Computed values

At the r2SCAN meta-GGA level, V2IrB2 (Pnnm, #58) shows an imaginary part of the dielectric constant due to interband transitions at 0.5 eV of 104, an imaginary part of the dielectric constant due to interband transitions at 0.75 eV of 72, an imaginary part of the dielectric constant due to interband transitions at 1 eV of 54, an imaginary part of the dielectric constant due to interband transitions at 1.25 eV of 40, an imaginary part of the dielectric constant due to interband transitions at 1.5 eV of 36 and an imaginary part of the dielectric constant due to interband transitions at 2 eV of 22.

At the r2SCAN meta-GGA level, ScPd5Al4 (P4/mmm, #123) shows an imaginary part of the dielectric constant due to interband transitions at 3 eV of 6.0 and an imaginary part of the dielectric constant due to interband transitions at 5 eV of 6.7.